Calculated properties

compound, space group, functional, result
Ni2YSrP2, P63/mmc, DFT-r2SCAN, conventional cell volume (12 atoms) 219.5 Å³
AlGa6As7, R3m, PET-MAD-S 1.6 (machine-learned potential), "conventional cell volume (hexagonal axes, Z = 3) 958.9 Å³"
V4AlC2Sb, P-6m2, DFT-r2SCAN, conventional cell volume 101.9 Å³; number of atoms in the cell 8; volume per atom 12.74 Å³
BiTlLi2, R-3m, r²SCAN+rVV10, conventional cell volume (hexagonal axes) 815.0 Å³; number of formula units Z 9
Zn3P2O8, C2/c, DFT-PBE, conventional cell volume 715.2 Å³; number of formula units Z 4
SrB2O4, R-3, r²SCAN+rVV10, conventional cell volume (hexagonal axes) 1688 Å³; number of formula units Z 18; volume per atom 13.40 Å³
GaInGe2Te6, P312, r²SCAN+D3(BJ)-ATM, conventional cell volume 312.2 Å³; number of formula units Z 1; volume per atom 31.22 Å³
NiRh, I41/amd, optPBE-vdW, conventional cell volume (Z = 4) 101.1 Å³; volume per atom 12.64 Å³
VO, Pm-3m, DFT (LDA), conventional cell volume 56.76 Å³; number of formula units Z 3
GaZn2Ta, P4/mmm, DFT-r2SCAN, conventional cell volume 59.36 Å³; number of formula units Z 1
BiAlB2O6, C2, r²SCAN+rVV10, conventional cell volume (20 atoms) 244.4 Å³
V16NbTi7O32, I-42m, r²SCAN+U, conventional cell volume (Z = 2) 1247 Å³